DFT results

## monoclinic Cl₂Hg₃O₂ in #14, conduction electrons
HSE06 + SOC results
thermopower at room temperature for a doping level of 1e+18 cm⁻³: -320 uV/K
thermopower at room temperature for a doping level of 1e+19 cm⁻³: -140 uV/K
thermopower at room temperature for a doping level of 1e+20 cm⁻³: -37 uV/K

## tetragonal MgS₂Zn in #115, conduction electrons
HSE06 + SOC results
thermopower at room temperature for a doping level of 1e+18 cm⁻³: -307 uV/K
thermopower at room temperature for a doping level of 1e+19 cm⁻³: -131 uV/K
thermopower at room temperature for a doping level of 1e+20 cm⁻³: -35 uV/K

## hexagonal CuGeSc in #189, positive charge carriers (holes)
HSE06 + SOC results
thermopower at room temperature for a doping level of 1e+18 cm⁻³: -15 uV/K
thermopower at room temperature for a doping level of 1e+19 cm⁻³: -15 uV/K
thermopower at room temperature for a doping level of 1e+20 cm⁻³: -15 uV/K
thermopower at room temperature for a doping level of 1e+21 cm⁻³: 10 uV/K

## Cs2SrV4O12 in P4/mmm, electrons
HSE06 + SOC results
thermopower at room temperature for a doping level of 1e+18 cm⁻³: -596 uV/K
thermopower at room temperature for a doping level of 1e+19 cm⁻³: -399 uV/K
thermopower at room temperature for a doping level of 1e+20 cm⁻³: -215 uV/K
thermopower at room temperature for a doping level of 1e+21 cm⁻³: -86 uV/K

## SrAu2F8 in I422, electrons
HSE06 + SOC results
thermopower at room temperature for a doping level of 1e+18 cm⁻³: -699 uV/K
thermopower at room temperature for a doping level of 1e+19 cm⁻³: -500 uV/K
thermopower at room temperature for a doping level of 1e+20 cm⁻³: -305 uV/K
thermopower at room temperature for a doping level of 1e+21 cm⁻³: -125 uV/K

## 4H-silicon carbide, conduction electrons
r2SCAN + SOC results
thermopower at room temperature for a doping level of 1e+18 cm⁻³: -459 uV/K
thermopower at room temperature for a doping level of 1e+19 cm⁻³: -266 uV/K
thermopower at room temperature for a doping level of 1e+20 cm⁻³: -107 uV/K
thermopower at room temperature for a doping level of 1e+21 cm⁻³: -43 uV/K

## cubic sodium sulphide, conduction electrons
r2SCAN + SOC results
thermopower at room temperature for a doping level of 1e+18 cm⁻³: -345 uV/K
thermopower at room temperature for a doping level of 1e+19 cm⁻³: -161 uV/K
thermopower at room temperature for a doping level of 1e+20 cm⁻³: -45 uV/K

## cubic NiP2 in Pa-3, electrons
r2SCAN + SOC results
remark: The undoped crystal's own electrons and holes change the coefficient by 10 μV/K or more up to 10²⁰ per cm³ at 300 K, up to 10²¹ at 600 K and up to 10²¹ at 900 K, and the second set's often at heavier doping and lower temperature too. Those values, of which some even have their sign reversed, hang on the overlap, and on giving electrons and holes the same relaxation time. r2SCAN can close a real gap. HSE06 gives these bands no gap
thermopower at room temperature for a doping level of 1e+18 cm⁻³: 85 uV/K
thermopower at room temperature for a doping level of 1e+19 cm⁻³: 82 uV/K
thermopower at room temperature for a doping level of 1e+20 cm⁻³: 39 uV/K
thermopower at room temperature for a doping level of 1e+21 cm⁻³: -58 uV/K

## tetragonal FSbSrZn in #129, positive charge carriers (holes)
r2SCAN + SOC results
remark: The undoped crystal's own electrons and holes change the coefficient by 10 μV/K or more up to 10¹⁹ per cm³ at 300 K, up to 10²⁰ at 600 K and up to 10²⁰ at 900 K, and the second set's often at heavier doping and lower temperature too. Those values, of which some even have their sign reversed, hang on the gap, and on giving electrons and holes the same relaxation time. r2SCAN usually makes a gap too narrow. HSE06 gives these bands a gap of 0.35 eV
thermopower at room temperature for a doping level of 1e+18 cm⁻³: -41 uV/K
thermopower at room temperature for a doping level of 1e+19 cm⁻³: 3 uV/K
thermopower at room temperature for a doping level of 1e+20 cm⁻³: 92 uV/K
thermopower at room temperature for a doping level of 1e+21 cm⁻³: 42 uV/K

## rock-salt BaO in Fm-3m, holes
HSE06 + SOC results
thermopower at room temperature for a doping level of 1e+18 cm⁻³: 650 uV/K
thermopower at room temperature for a doping level of 1e+19 cm⁻³: 453 uV/K
thermopower at room temperature for a doping level of 1e+20 cm⁻³: 261 uV/K
thermopower at room temperature for a doping level of 1e+21 cm⁻³: 106 uV/K

## orthorhombic gallium(III) oxide (Ga₂O₃) in #60, conduction electrons
r2SCAN + SOC results
thermopower at room temperature for a doping level of 1e+18 cm⁻³: -311 uV/K
thermopower at room temperature for a doping level of 1e+19 cm⁻³: -134 uV/K
thermopower at room temperature for a doping level of 1e+20 cm⁻³: -35 uV/K

## monoclinic Se₂SrTe in #6, conduction electrons
r2SCAN + SOC results
remark: The undoped crystal's own electrons and holes change the coefficient by 10 μV/K or more up to 10¹⁸ per cm³ at 600 K and up to 10¹⁹ at 900 K, and the second set's often at heavier doping and lower temperature too. Those values hang on the gap, and on giving electrons and holes the same relaxation time. r2SCAN usually makes a gap too narrow. HSE06 gives these bands a gap of 0.78 eV
thermopower at room temperature for a doping level of 1e+18 cm⁻³: -347 uV/K
thermopower at room temperature for a doping level of 1e+19 cm⁻³: -173 uV/K
thermopower at room temperature for a doping level of 1e+20 cm⁻³: -77 uV/K
thermopower at room temperature for a doping level of 1e+21 cm⁻³: -35 uV/K